Calculated properties

crystal	case	functional	remark	result
non-crystalline Al<sub>2</sub>O<sub>3</sub>	point defect Tl<sub>Al</sub>	HSE06 hybrid DFT	this method missed its lab check; a learned potential made the glass; only 2 of 6 sites gave a value	standard deviation over sites of the vertical charge transition level above the VBM, charge +1 to 0 0.03 eV
non-crystalline Nb<sub>2</sub>O<sub>5</sub>	point defect C<sub>O</sub>	HSE06 hybrid DFT	this method missed its lab check; a learned potential made the glass	standard deviation over sites of the vertical charge transition level above the VBM, charge +1 to +2 0.46 eV; standard deviation over sites of the vertical charge transition level above the VBM, charge +1 to 0 0.37 eV; standard deviation over sites of the vertical charge transition level above the VBM, charge 0 to +1 0.47 eV; standard deviation over sites of the vertical charge transition level above the VBM, charge -2 to -1 0.18 eV
non-crystalline SiO<sub>2</sub>	point defect Nb<sub>Si</sub>	HSE06 hybrid DFT	this method missed its lab check; a learned potential made the glass; HSE06 spreads holes too much in silica; often inside a band	standard deviation over sites of the vertical charge transition level above the VBM, charge 0 to -1 0.08 eV